When LuNi$_{2}$ Laves phase is calculated with HSE06, the cell volume V (Z = 8) is 349.6 Å³.
When Bi$_{2}$Te in No. 164 is calculated with LDA, the cell volume V (9 atoms) is 298.7 Å³.
When Ca2Au2PSb in P3m1 is calculated with HSEsol+SOC, the cell volume V is 134.7 Å³ and the number of formula units Z is 1.
When TiSiC$_{2}$ in No. 186 is calculated with PET-OMAD-S (machine-learned potential), the cell volume V is 93.08 Å³, the number of formula units Z is 2 and the volume per atom is 11.64 Å³.
When TiSn3S7Se in Cm is calculated with PET-OMat-S+D3(BJ) (machine-learned potential), the cell volume V (Z = 2) is 527.5 Å³.
We ran r2SCAN on ScTe in P63/mmc and found that its cell volume V (Z = 4) is 203.2 Å³.
We ran BEEF-vdW on Mo$_{2}$WMn$_{6}$Si$_{3}$ in No. 12 and found that its cell volume V is 292.1 Å³ and its number of atoms in the cell is 24.
When KHgBr$_{2}$Cl in No. 11 is calculated with r2SCAN+rVV10, the cell volume V (10 atoms) is 314.9 Å³.